Task: estimate the r2SCAN result for Hf2TiN3 (hafnium titanium nitride) (space group #194).
Answer: shear modulus μ 158 GPa and Young's modulus 396 GPa